DFT results

r²SCAN predicts that Hf₂PdSi₂ (space group P4/mbm) has an interband part of Im ε(ω) at a photon energy of 0.5 eV of 21, an interband part of Im ε(ω) at a photon energy of 0.75 eV of 35, an interband part of Im ε(ω) at a photon energy of 1 eV of 27, an interband part of Im ε(ω) at a photon energy of 1.25 eV of 29, an interband part of Im ε(ω) at a photon energy of 1.5 eV of 31 and an interband part of Im ε(ω) at a photon energy of 2 eV of 18.
r²SCAN predicts that CuDyGe (space group P6₃mc) has an interband part of Im ε(ω) at a photon energy of 0.5 eV of 12, an interband part of Im ε(ω) at a photon energy of 0.75 eV of 11, an interband part of Im ε(ω) at a photon energy of 1 eV of 11, an interband part of Im ε(ω) at a photon energy of 1.25 eV of 18, an interband part of Im ε(ω) at a photon energy of 1.5 eV of 44 and an interband part of Im ε(ω) at a photon energy of 2 eV of 31.
r²SCAN gives Ag2GaBS4 (space group I-4) an upper limit of the phonon spectrum of 632 1/cm, a highest zone-center longitudinal optical phonon frequency of 629 1/cm, a first moment of the normalized phonon density of states of 250 1/cm, a Debye temperature θ_D from the average phonon frequency of 480 K, a largest frequency gap in the phonon band structure of 153 1/cm and a ZPVE of 46.5 meV atom⁻¹.
r²SCAN+U and HSE06 predicts that F₆InVZn (space group C2) has a low-frequency dielectric constant of 14.3.
r²SCAN predicts that In₅PdSr (space group P4/mmm) has a per-atom electron population of the occupied Pd(4d) states of 9.3, an E_F-referenced center of mass of the occupied Pd 4d partial DOS of -3.50 eV, a per-atom electron population of the occupied In(5s) states of 1.2, an E_F-referenced center of mass of the occupied In 5s partial DOS of -5.32 eV, a per-atom electron population of the occupied In(5p) states of 2.0 and an E_F-referenced center of mass of the occupied In 5p partial DOS of -2.87 eV.
r²SCAN gives CoY₂Zn₂ (space group C2/m) a second-order elastic constant C46 of 8.1 GPa.
r²SCAN, contact part gives Ca2FePdO6 (space group P21/c) a Fermi contact hyperfine field at Fe of 19.1 T.
r²SCAN with HSE06 band edges gives the S vacancy in zinc monosulfide (space group P3m1) (1a site (0, 0, 0.34), most favorable growth conditions for the defect) (remark: further charges may be stable) a formation energy with the Fermi level at midgap of 2.00 eV.
SOGGA gives Li₃Tl (space group Fm3̄m) (at 3 gigapascals) a minimum optical phonon frequency ω_min at the Γ point (imaginary modes negative) of 222.0 1/cm.
r²SCAN with HSE06 band edges predicts that H at the O position in monoclinic zirconium(IV) oxide (space group P2₁/c) (Wyck. 4e, frac. coords 0.43 0.17 0.66, defect's lowest-energy growth limit) has a formation energy with the Fermi level at midgap of -1.00 eV.
r²SCAN-L gives In8SeS7 (space group Pm) a calculated largest spacing between adjacent energy levels near the Fermi level of 1.509 eV and a calculated E_gap (HOMO-LUMO) of 1.509 eV.
r²SCAN shifted to the HSE06 gap gives BaCu₂EuF₂Te₂ (space group P4mm) a calculated excess of the optical onset over the energy gap of 0.56 eV, a lowest photon energy with direct absorption coefficient α_dir ≥ 10 μm⁻¹ of 3.01 eV, an α_direct at λ = 589 nm of 0.060 per μm and a limiting efficiency of a 0.5-micrometre-thick solar cell based on the direct absorption spectrum of 12.0 %.
r²SCAN gives Ir₂Sr (space group P6₃/mmc) a ⟨V_Bader⟩(Sr) of 15.7 Å3 and a ⟨V_Bader⟩(Ir) of 20.6 Å3.
r²SCAN predicts that Pd₉SbY₂ (space group P4/mmm) has an interband part of Im ε(ω) at a photon energy of 3 eV of 19 and an interband part of Im ε(ω) at a photon energy of 5 eV of 9.0.
HSE06 predicts that cesium trichlorotitanate(III) (space group C2/m) has a calculated minimum direct band gap of 2.52 eV.
r²SCAN gives ErMn4Al8 (space group I4/mmm) a Drude plasma energy ħΩ_p of 2.61 eV, an rms electron group velocity at E_F of 3.72 ×10⁵ m/s, a ρ_0λ product of 28.3 ×10⁻¹⁶ Ω m², a lowest Drude plasma frequency of 2.31 eV, a largest principal plasma frequency of 3.13 eV and a resistivity–mean free path product along the best axis of 19.4 ×10⁻¹⁶ Ω m².
r²SCAN gives ordered Cs₀.₅Rb₀.₅InPb (space group P4mm) a bulk modulus B_0 of 15 GPa.
r²SCAN gives Mn₅RuV₄ (space group P4/mmm) a ρλ figure of merit along the worst transport axis of 21.0 ×10⁻¹⁶ Ω m² and a degree of spin polarization of the current of 30 %.
r²SCAN+rVV10 predicts that TeSe (space group Fm-3m) has a ⟨V_Bader⟩(Te) of 28.6 Å3 and a ⟨V_Bader⟩(Se) of 24.8 Å3.
r²SCAN with hybrid band edges gives the Ga₀.₆Ti₀.₄O₁.₇/4H-SiC interface (remark: a learned potential made the glass) a valence band offset (hole barrier) of 2.582 eV.
r²SCAN predicts that Li2SrNbF8 (space group I-4) has an electric field gradient V_zz at Sr of -4.99 ×10²¹ V/m², a Sr quadrupolar asymmetry parameter η_Q of 0.00, a Sr NQCC (absolute value) of 36.8 MHz, a highest pure quadrupole resonance frequency of strontium of 6.13 MHz, an electric field gradient V_zz at Nb of 15.0 ×10²¹ V/m² and a Nb quadrupolar asymmetry parameter η_Q of 0.00.
r²SCAN+U+rVV10 predicts that Cl₆CuPu (space group C2/m) has a Cu-site μ_spin magnitude (incl. SOC) of 0.58 Bohr magnetons, a Pu-site μ_spin magnitude (incl. SOC) of 3.69 Bohr magnetons and a net μ_spin (SOC) of 2.86 μB per formula unit.
r²SCAN predicts that Pd2PbBi (space group Cmc21) has a per-atom electron population of the occupied Bi(6s) states of 1.8, an E_F-referenced center of mass of the occupied Bi 6s partial DOS of -10.90 eV, a per-atom electron population of the occupied Bi(6p) states of 3.0 and an E_F-referenced center of mass of the occupied Bi 6p partial DOS of -3.33 eV.
r²SCAN gives CrSSb (space group P2₁3) (calculated at 600 K) a frequency at 50% cumulative lattice thermal conductivity of 61 1/cm and a frequency at 90% cumulative lattice thermal conductivity of 100 1/cm.